Computed values

Compound	Symmetry	Method	E_form [eV/atom]
Au2SiSe3	No. 36	PBEsol	-0.14